Calculated properties

Within r²SCAN, KYC₈O₈ (P4/mcc) is found to have an avg. Bader charge (K) of 0.90 e, an avg. Bader charge (Y) of 2.38 e, an avg. Bader charge (C) of 0.89 e and an avg. Bader charge (O) of -1.30 e. ordered Rb₀.₅K₀.₅Br (R-3m) was studied in r2SCAN+rVV10, where its avg. Bader charge (Rb) equals 0.83 e, its avg. Bader charge (K) equals 0.84 e and its avg. Bader charge (Br) equals -0.84 e. Ti₄AuSi₄ (C2/m) was studied in r²SCAN, where its avg. Bader charge (Ti) equals 1.30 e, its avg. Bader charge (Au) equals -1.54 e and its avg. Bader charge (Si) equals -0.92 e. C15 NpOs₂ was studied in r²SCAN, where its avg. Bader charge (Np) equals 1.36 e and its avg. Bader charge (Os) equals -0.68 e. Within r²SCAN, EuSc₂Se₄ (Pnma) is found to have an avg. Bader charge (Eu) of 1.49 e, an avg. Bader charge (Sc) of 1.81 e and an avg. Bader charge (Se) of -1.28 e. Within r²SCAN, MgCu₂ (Fd-3m) is found to have an avg. Bader charge (Mg) of 1.56 e and an avg. Bader charge (Cu) of -0.78 e. copper metagermanate (C2/m) was studied in r2SCAN+U+rVV10, where its avg. Bader charge (Cu) equals 1.22 e, its avg. Bader charge (Ge) equals 2.47 e and its avg. Bader charge (O) equals -1.23 e. SrMg9Al3 (C2/m) was studied in r²SCAN, where its avg. Bader charge (Sr) equals 1.24 e, its avg. Bader charge (Mg) equals 1.02 e and its avg. Bader charge (Al) equals -3.25 e. BaPdBi₃ (Pmn2₁) was studied in r2SCAN+rVV10, where its avg. Bader charge (Ba) equals 1.25 e, its avg. Bader charge (Pd) equals -0.62 e and its avg. Bader charge (Bi) equals -0.21 e. Cu₂C₄N₂H₃SCl (P-1) was studied in r2SCAN+rVV10, where its avg. Bader charge (Cu) equals 0.61 e, its avg. Bader charge (C) equals 0.49 e, its avg. Bader charge (N) equals -1.30 e, its avg. Bader charge (H) equals 0.13 e, its avg. Bader charge (S) equals -0.26 e and its avg. Bader charge (Cl) equals -0.70 e. Within r²SCAN, Zr₁₅N₁₆ (P-1) is found to have an avg. Bader charge (Zr) of 2.05 e and an avg. Bader charge (N) of -1.92 e. Within r2SCAN+rVV10, C₁₀H₁₃N₃O₇ (P2₁) is found to have an avg. Bader charge (C) of 0.26 e, an avg. Bader charge (H) of 0.18 e, an avg. Bader charge (O) of -0.73 e and an avg. Bader charge (N) of 0.03 e.